Calculated properties

ordered W$_{1.5}$Mo$_{1.5}$Al (R32, rhombohedral) / hybrid DFT (HSE06) / C$_{33}$: 426.9 GPa / C$_{44}$: 166.2 GPa / Poisson's ratio ν$_{H}$ in the Hill approximation: 0.263 / longitudinal sound velocity v$_{l}$ (polycrystalline): 6.095 km s⁻¹ / transverse elastic wave velocity in the polycrystal: 3.456 km s⁻¹ / θ$_{D}$ from the mean sound velocity: 463.1 K
Ba3Ca3As4P2 (P-62m) / r2SCAN+rVV10 / electron effective mass m*: 0.39 m_0
Sn$_{3}$AuBa (I4mm, tetragonal) / DFT (PBEsol) (remark: without LO-TO splitting) / highest-frequency Γ mode without LO–TO splitting: 165 cm⁻¹
Ba$_{5}$As$_{2}$ (C2/c, monoclinic) / r2SCAN+rVV10 / net spin moment: 0.28 μ_B/atom
Pu$_{2}$GaKCl$_{8}$ (P2/m, monoclinic) / r2SCAN+rVV10 / cell volume per atom: 26.9 Å³/atom
Mn$_{3}$VSe$_{6}$ (R$\bar{3}$, rhombohedral), +1.6% biaxial strain in the (0001) plane, other dimensions held / PBEsol+DMFT / maximum dynamically screened moment of a d shell in the paramagnetic state: 4.169 μB / maximum equal-time d-shell moment: 4.257 μB
In$_{2}$IrLi (Fm$\bar{3}$m, cubic) / DFT (r2SCAN) / minimum iridium–indium bond distance d$_{min}$: 2.81 Å / minimum lithium–indium bond distance d$_{min}$: 2.81 Å
NiAsO3 (P-31m), (0001) surface / r2SCAN+U / surface energy: 0.63 J/m^2
InLiCs$_{2}$Cl$_{6}$ (P$\bar{3}$m1, trigonal) / hybrid DFT (HSE06) / min. optical phonon freq. at Γ (imag. as negative): 29.72 cm⁻¹
Hf$_{5}$BSn$_{3}$ (P6$_{3}$/mcm, hexagonal) / DFT (PBEsol) / cell volume per atom: 19.3 Å³/atom
Fe$_{3}$Si(110) (Fm$\bar{3}$m) on a LaAlO$_{3}$(110) (Pm$\bar{3}$m) substrate / r2SCAN+rVV10 / closest atomic contact across the interface: 2.11 Å / interfacial dipole: 1.46 eV
C14H21NO4 (P-1) / r2SCAN+rVV10 / density of states effective mass for electrons: 12 m_0 / N$_{C}$ (300 K): 9.9e+20 per cm³ / E$_{CB2}$ − E$_{CB1}$: 0.00 eV / hole effective mass: 13 m_0 / m$_{h}$* (DOS): 10 m_0 / effective density of states in the valence band at room temperature: 8.2e+20 per cm³